| compound | symmetry | case | method | result |
|---|---|---|---|---|
| ordered GaP0.5As0.5 | P3m1 | +1% (0001) biaxial strain | WC | strain energy per atom 2.343 meV/atom; average in-plane stress (σ_xx + σ_yy)/2 (tensile > 0) 1.746 GPa |
| BaS | P63/mmc | +6.75% shear strain between [0001] and [11-20] | PET-OMat-S (machine-learned potential) | strain energy per atom 10.28 meV/atom; shear stress 1.462 GPa |
| Ba2Ag2S2Se | C2/m | +3% (001) biaxial strain | LDA | strain energy per atom 15.20 meV/atom; average in-plane stress (σ_xx + σ_yy)/2 (tensile > 0) 2.923 GPa |
| Ga4NP2As | Cm | +1.2% (001) biaxial strain | GFN1-xTB (tight binding) | strain energy per atom 2.208 meV/atom; average in-plane stress (σ_xx + σ_yy)/2 (tensile > 0) 1.424 GPa |
| zinc-blende gallium antimonide | F-43m | applied [001]–[110] shear of +2.4% | PET-OMAD-S (machine-learned potential) | strain energy per atom 1.786 meV/atom; shear stress 0.835 GPa |
| MgZn4SeTe4 | Imm2 | +1.2% [001] uniaxial strain | MACE-MPA-0 (machine-learned potential) | strain energy per atom 0.416 meV/atom; uniaxial stress (tension positive) 0.384 GPa |
| Mg2Zn2S3Te | R3m | under biaxial strain of +1.5% in the (0001) plane, other dimensions fixed | PBEsol | strain energy per atom 4.067 meV/atom; average in-plane stress (σ_xx + σ_yy)/2 (tensile > 0) 1.825 GPa |
| In4AlPAs4 | R3m | -1% uniaxial strain along [11-20] | r2SCAN | strain energy per atom 0.736 meV/atom; uniaxial stress (tension positive) -0.885 GPa |